{"formula": "CuAgAuZn", "sg": "I-4m2", "xc": "r²SCAN", "remark": "metallic, and in good metals electrons carry most of the heat", "bulk/shear modulus ratio": 5.10, "speed of longitudinal sound waves [km s⁻¹]": 3.71, "transverse sound velocity [km s⁻¹]": 1.46, "average speed of sound [km s⁻¹]": 1.66, "characteristic Debye temperature Θ [K]": 200, "κL,min [W/m·K]": 0.61}